{"compound": "orthorhombic Au2Pb", "method": "r2SCAN meta-GGA", "cell volume (Z = 8) [Å³]": 519.1, "volume per atom [Å³]": 21.63}
{"compound": "ThMn2CuGe", "space_group": "I4mm", "method": "r2SCAN meta-GGA", "cell volume (10 atoms) [Å³]": 185.6}
{"compound": "Pb3Si11", "space_group": "I-4m2", "method": "PET-OMat-S (machine-learned potential)", "cell volume (28 atoms) [Å³]": 679.0}
{"compound": "Cs2TeCl4Br2", "space_group": "I4/mmm", "method": "PET-MAD-S 1.6 (machine-learned potential)", "cell volume (Z = 2) [Å³]": 616.0, "volume per atom [Å³]": 34.22}
{"compound": "ScTiCu3", "space_group": "I4mm", "method": "r2SCAN meta-GGA", "cell volume (10 atoms) [Å³]": 146.7}
{"compound": "gamma-trisilicon tetranitride", "method": "DFT (PBEsol)", "cell volume [Å³]": 463.7, "number of atoms in the cell": 56}
{"compound": "BaAuInGa2", "space_group": "Imm2", "method": "DFT (PBEsol)", "cell volume (10 atoms) [Å³]": 236.4}
{"compound": "GaMgBi2", "space_group": "P4/mmm", "method": "DFT (PBEsol)", "cell volume (4 atoms) [Å³]": 102.3}
{"compound": "CsCl-type YRh", "method": "r2SCAN meta-GGA", "cell volume (2 atoms) [Å³]": 39.86}
{"compound": "WCo3", "space_group": "Pm-3m", "method": "r2SCAN meta-GGA", "cell volume [Å³]": 45.10, "number of formula units Z": 1}
{"compound": "Sr3MgRh2O9", "space_group": "P-3m1", "method": "r2SCAN meta-GGA", "cell volume [Å³]": 182.0, "number of atoms in the cell": 15}
{"compound": "GaB3As4", "space_group": "P-43m", "method": "DFT (PBE)", "cell volume (8 atoms) [Å³]": 129.6}